## Ta3P6TeO24 [R3]
HSE06 results
largest magnitude of the magnetisation integrated over one Ta-centred atomic sphere: 0.40 μ_B

## Ce4CIBr4 [C2/m]
r2SCAN+U results
net spin moment: 0.2 μ_B/atom

## CaNb2O6 [C2/m]
r²SCAN results
electron effective mass: 1.22 m_e

## YBi3O4Se2 [Amm2]
r²SCAN results
theoretical Eg^dir: 2.244 eV

## Al3B2P3As2 [R3m], +0.75% biaxial strain in the (0001) plane
r²SCAN results
cell volume per atom: 18 Å3/atom

## amorphous Ga22S30Se27Te21
r2SCAN+rVV10 results
remark: a learned potential made the glass; this method failed its lab check; its conductivities tend to be low
κAF(100 K): 0.143 W/m-K
κAF(150 K): 0.152 W/m-K
κAF(200 K): 0.157 W/m-K
κAF(250 K): 0.159 W/m-K
κAF(400 K): 0.161 W/m-K
κAF(500 K): 0.162 W/m-K

## Ni6CuZn3 [P21/m]
r²SCAN results
formation energy from the elements: -0.1 eV atom⁻¹

## La3Ni2Au4 [C2/m]
r²SCAN results
electric field gradient Vzz at Ni: 5.39 ×10²¹ V/m²
electric field gradient asymmetry η at the nickel nucleus: 0.51
magnitude of the Ni quadrupole coupling constant: 21.1 MHz
highest Ni NQR frequency: 11.0 MHz

## calcite-type FeBO3 [R-3c], at 600 K
r2SCAN+U results
wavenumber below which vibrational modes carry 50% of the heat current: 129 cm⁻¹
wavenumber below which vibrational modes carry 90% of the heat current: 287 cm⁻¹

## AgZn2InTe4 [I-42m], Sn on In's site
r2SCAN+rVV10 with HSE06 band edges results
(+/0) donor level above the valence band: 0.99 eV
(+/0) donor level below the conduction band: 0.54 eV
(0/-) acceptor level above the valence band: 1.33 eV
(0/-) acceptor level below the conduction band: 0.20 eV

## AgPd2AuO4 [P2/m]
r²SCAN results
closest Au–O contact distance: 2.02 Å
closest Pd–O contact distance: 2.02 Å
closest Ag–O contact distance: 2.25 Å

## trigonal La2O2Se(01-11) on hexagonal ZnO(10-10)
r2SCAN+rVV10 results
work per unit area to separate the interface into two free surfaces: 1.05 J m-2
shortest interatomic distance across the interface: 1.95 Å
interface dipole (ID): -0.586 eV

## Pb3CdSe4 [I4/mmm]
GW (G₀W₀@r2SCAN) results
theoretical bandgap energy: 0.8 eV

## CsNaIn2I8 [P-3]
r2SCAN+rVV10 results
normalized first moment of the occupied I 5p projected density of states about the VBM: -1.13 eV

## MgCdSe2 [Pmn21]
HSE06 results
theoretical minimum vertical gap between the valence and conduction bands: 2.40 eV
theoretical fundamental gap including spin–orbit effects: 2.31 eV

## Na2TlNbS4 [Fmm2]
r2SCAN+SOC results
magnitude of the valence-band spin splitting: 0.00 meV
coefficient α of the SOC-induced valence-band spin splitting: 0.06 eV Å
conduction-electron spin splitting: 0.00 meV